DFT results

* scheelite-type barium tungstate (#88): r2SCAN+U net magnetic moment 0.00 μB per formula unit
* Cs2PbF6 (P-31m): HSEsol net moment 0.00 μB/formula unit